First-principles data

RaCa6O17P4 [R-3m] was studied in DFT (r2SCAN), where its ΔHf equals -3.16 eV/atom.

BiCaSe3 [C2/m] was studied in WC (remark: doubtful: it includes the strain energy of another functional's geometry), where its ΔHf equals -0.84 eV/atom.

C2H6IAs [Pbca] was studied in optB88-vdW, where its ΔHf equals -0.20 eV/atom.

Cd3S2Se [Immm] was studied in DFT (LDA), where its ΔHf equals -0.54 eV/atom.

Pt3S2 [Cmmm] was studied in r2SCAN+rVV10, where its ΔHf equals -0.11 eV/atom.

RhMn4Ti5 [P4/mmm] was studied in DFT (r2SCAN), where its ΔHf equals -0.30 eV/atom.

Within DFT-PBEsol, Au2In3Sb5 [C2/m] is found to have a ΔHf of -0.03 eV/atom.

Within DFT (r2SCAN), Li7N2I [R3m] is found to have a ΔHf of -0.65 eV/atom.

InMn4Hf5 [P4/mmm] was studied in DFT (r2SCAN), where its ΔHf equals -0.06 eV/atom.

Be2Na6O5 [P42/mnm] was studied in DFT (r2SCAN), where its ΔHf equals -1.92 eV/atom.

Rh2NbMg [Fm-3m] was studied in DFT (r2SCAN), where its ΔHf equals -0.54 eV/atom.

Within r2SCAN+rVV10, CoTe3 [P-31m] is found to have a ΔHf of -0.09 eV/atom.

Within DFT (r2SCAN), Cu3Se4 [C2/m] is found to have a ΔHf of -0.10 eV/atom.

CdAc6Si2S14 [P3] was studied in r2SCAN+rVV10, where its ΔHf equals -2.02 eV/atom.

In2Rh [P4/mmm] was studied in RPA@r2SCAN (remark: doubtful: it includes the strain energy of another functional's geometry), where its ΔHf equals -0.36 eV/atom.

Within DFT (r2SCAN), 10H-SiC [P3m1] is found to have a ΔHf of -0.30 eV/atom. Experimentally, SiC (phase not stated) has a formation enthalpy of -65.3 kJ/mol (298 K, marked uncertain).